majindeite (Mg$_{2}$Mo$_{3}$O$_{8}$) by r²SCAN with independent particles and HSE06's gap → IPA optical dielectric constant 6.23, reciprocal dispersive power 9.5, difference in optical absorption threshold between polarizations 0.18 eV, maximum theoretical power conversion efficiency (PCE) of a solar absorber layer 500 nm thick 4.8 %, absorption coefficient at 589 nm 0.00 per μm
KZnAs in P63/mmc, gap: HSE06, wavelength: 800, thickness: 500 by r²SCAN+rVV10 with independent particles and HSE06's gap → IPA optical dielectric constant 7.87
Cd$_{2}$SnSiP$_{4}$ in #82 by r²SCAN+rVV10 with independent particles and r²SCAN+rVV10's gap → IPA optical dielectric constant 10.41, difference in optical absorption threshold between polarizations 0.09 eV